With r2SCAN+U, we obtain for LiNi4O4F (space group No. 139) (metal: Li, role: cathode) an average voltage vs. Li down to 1.5 V of 1.81 V, a Li storage capacity down to 1.5 V of 660 mAh/g and a relative volume change upon reaction with lithium down to 1.5 V of 70 %.